Computed values

formula & space group & method & remark & result \\
\hline
trigonal ZnHgSSe & P3m1, trigonal & Stillinger-Weber (force field) & - & volume of the unit cell 96.04 Å³; number of formula units Z 1; volume per atom 24.01 Å³ \\
hexagonal ErIr3B2 & P6/mmm, #191 & r²SCAN & - & unit cell volume 79.44 Å³; number of atoms in the cell 6; volume per atom 13.24 Å³ \\
orthorhombic BeB$_{4}$ & Pnma, orthorhombic & r²SCAN & - & conventional cell volume 165.4 Å³; number of formula units Z 4 \\
cubic CaF$_{2}$ & - & PET-OMat-S (machine-learned potential) & - & unit-cell volume (12 atoms) 167.9 Å³ \\
monoclinic Nb$_{2}$AgTe$_{4}$ & Pm, monoclinic & r2SCAN+rVV10 & - & conventional cell volume 181.2 Å³; number of atoms in the cell 7 \\
TiAl3O6 & R3 & GGA-PBEsol & - & unit cell volume (hexagonal axes) 271.8 Å³; number of atoms in the cell 30; volume per atom 9.060 Å³ \\
Mn2Se3 & C2/m & r2SCAN+rVV10 & - & cell volume 422.4 Å³; number of formula units Z 4 \\
trigonal Mn$_{2}$MoO$_{6}$ & P$\bar{3}$1m, trigonal & GGA-PBEsol & doubtful & unit cell volume 85.00 Å³; number of atoms in the cell 9 \\
MgRh2Zn & Fm-3m & rMS-RPBEl & - & volume of the conventional unit cell 226.2 Å³; number of formula units Z 4 \\
tetragonal CrGd$_{2}$N$_{2}$H$_{2}$ & I4/mmm, tetragonal & r²SCAN & - & unit cell volume 160.7 Å³; number of formula units Z 2 \\
monoclinic HfGaN$_{2}$ & Cm, monoclinic & r²SCAN & - & volume of the conventional unit cell 1778 Å³; number of formula units Z 36; volume per atom 12.35 Å³ \\
triclinic Nb$_{2}$Mn$_{3}$Co$_{3}$O$_{16}$ & P1, triclinic & r2SCAN+U & - & unit cell volume (24 atoms) 254.9 Å³ \\